crystal; space group; functional; max. atomic-sphere spin moment m_s [Bohr magnetons]
K4Cu3F10; No. 139; r2SCAN+U; 0.81
SrCaAl; Pnma; r²SCAN; 0.16